monoclinic ZrO2 (P21/c, No. 14); r²SCAN+rVV10; isotropic shear modulus 93.3 GPa; isotropic Young's modulus 237 GPa; isotropic Poisson's ratio 0.268; elastic constant C11 305 GPa; elastic constant C12 172 GPa; elastic constant C13 73.8 GPa; vs observed: shear modulus = 96 GPa (monoclinic, polycrystal, 298 K), Young's modulus = 240 GPa (monoclinic, ceramic), Poisson's ratio = 0.3 (monoclinic, ceramic)
PdZr2H2 (100) (I4/mmm, No. 139), 4.7 Å thick film; DFT (r2SCAN); density of states within about 0.2 eV of the Fermi level 0.668 states/eV per atom
LiFeSi2O6 (P21/c); r²SCAN+U; field gradient Vzz (Li) -0.105 ×10²¹ V/m²; field gradient's asymmetry (Li) 0.34; quadrupole coupling size (Li) 0.102 MHz; highest NQR line (Li) 0.052 MHz; field gradient Vzz (Fe) -1.07 ×10²¹ V/m²; field gradient's asymmetry (Fe) 0.40
SrTeO4 (Pbcn, No. 60), substitutional F impurity at the O site (F(O)), 8d: 0.21, 0.33, 0.13; hybrid DFT (HSE06); transition level above valence band (+1/-1) 2.90 eV; transition level below conduction band (+1/-1) 1.42 eV
GaInZnO4 (R3m, No. 160), substitutional Sc impurity at the Zn site (Sc(Zn)); DD-RSH-CAM (remark: further charges may be stable); transition level above valence band (+1/0) 4.44 eV; transition level below conduction band (+1/0) 0.03 eV
Ni7Mn (Fm-3m, No. 225), under an applied pressure of 8 GPa; PBEsol+DMFT; largest lasting moment of a d shell in the paramagnet 3.437 μB; largest instantaneous moment of a d shell 3.614 μB
NaYBr4 (P2/c); r²SCAN+U ΔSCF, scaled to measurement; estimated energy of Ce³⁺'s lowest 4f-5d absorption 3.53 eV
quartz-type BAsO4 (P3121, No. 152); DFT (r2SCAN); field gradient Vzz (B) 0.057 ×10²¹ V/m²; field gradient's asymmetry (B) 0.84; quadrupole coupling size (B) 0.056 MHz; highest NQR line (B) 0.031 MHz; field gradient Vzz (As) 3.75 ×10²¹ V/m²; field gradient's asymmetry (As) 0.15
MgTiSiO5 (Cc); DFT (r2SCAN); electron density of states mass 4.2 m_e; effective density of conduction states at 300 K 2.1e+20 per cm³; distance to the next conduction band 0.08 eV; hole mass 5.0 m_e; hole density of states mass 11 m_e; effective density of valence states at 300 K 9e+20 per cm³
BaBe2B2O6 (C2/c, No. 15); r²SCAN shifted to the HSE06 gap; refractive index at long wavelengths 1.67; electronic permittivity 2.79; refractive index at 589 nm 1.68; birefringence at long wavelengths 0.051; birefringence at 589 nm 0.053; Abbe number 77
InAgSeTe (Cc, No. 9); sX-LDA; computed smallest direct gap 0.763 eV
MnFeCoSb (F-43m); r²SCAN + spin-orbit coupling; orbital moments (spins along a, Mn) 0.016 μB; orbital moments (spins along a, Fe) -0.009 μB; orbital moments (spins along a, Co) 0.031 μB